DFT results

tetragonal K$_2$MoOF$_5$ [I4mm]
functional: PET-OMat-S (machine-learned potential)
unit cell volume: 327.2 Å³
number of atoms in the cell: 18

Li2HfWO6 [R3]
functional: DFT (r2SCAN)
cell volume V (hexagonal axes): 318.6 Å³
number of formula units Z: 3

monoclinic YScGa$_2$N$_4$ [Cm]
functional: PET-OMAD-S (machine-learned potential)
unit cell volume (Z = 2): 182.2 Å³
volume per atom: 11.38 Å³

Ag2ClI [I-42d]
functional: DFT (PBEsol)
volume of the conventional unit cell (16 atoms): 467.9 Å³
volume per atom: 29.24 Å³

cubic NaLuRuH$_6$ [F$\bar{4}$3m]
functional: SevenNet-l3i5+D3(BJ) (machine-learned potential)
unit-cell volume (36 atoms): 320.6 Å³

rhombohedral K$_2$H$_6$SnO$_6$ [R$\bar{3}$]
functional: DFT (LDA)
cell volume (hexagonal axes, Z = 3): 429.2 Å³
volume per atom: 9.538 Å³

tetragonal BaSnN$_2$ [I$\bar{4}$2d]
functional: PET-OMAD-S (machine-learned potential)
unit cell volume: 292.5 Å³
number of formula units Z: 4

Ge3S5Se [Cm]
functional: rVV10
unit cell volume: 377.9 Å³
number of formula units Z: 2

K2NiP2 [Cmcm]
functional: hybrid DFT (HSE06)
unit cell volume: 495.6 Å³
number of formula units Z: 4
volume per atom: 24.78 Å³

Mn3As2 [Pmc21]
functional: DFT (r2SCAN)
cell volume (Z = 2): 177.4 Å³

Hf3TiSe8 [P1]
functional: DFT (PBEsol)
unit cell volume: 261.1 Å³
number of formula units Z: 1

cubic AgAuSn [F$\bar{4}$3m]
functional: PET-OMat-S (machine-learned potential)
unit cell volume: 279.0 Å³
number of formula units Z: 4